DFT results

kambaldaite (NaNi4(CO3)3(OH)3·3H2O) / r2SCAN+U+rVV10 / bulk over shear modulus: 1.83 / longitudinal sound speed: 6.11 km/s / transverse sound speed: 3.43 km/s / mean sound speed: 3.82 km/s / Debye temperature: 554 K / minimum lattice thermal conductivity: 1.7 W/(m K)
BaSrMgSbP (Cmc21) / r2SCAN+rVV10 / bulk over shear modulus: 1.63 / longitudinal sound speed: 4.17 km/s / transverse sound speed: 2.42 km/s / mean sound speed: 2.69 km/s / Debye temperature: 252 K / minimum lattice thermal conductivity: 0.50 W/(m K)
Ag2GeSiS4 (Pmn21) / r²SCAN / bulk over shear modulus: 3.10 / longitudinal sound speed: 4.00 km/s / transverse sound speed: 1.90 km/s / mean sound speed: 2.14 km/s / Debye temperature: 228 K / minimum lattice thermal conductivity: 0.56 W/(m K)
Li4TiO4 (Cmcm) / r²SCAN / bulk over shear modulus: 1.89 / longitudinal sound speed: 7.51 km/s / transverse sound speed: 4.19 km/s / mean sound speed: 4.66 km/s / Debye temperature: 647 K / minimum lattice thermal conductivity: 1.9 W/(m K)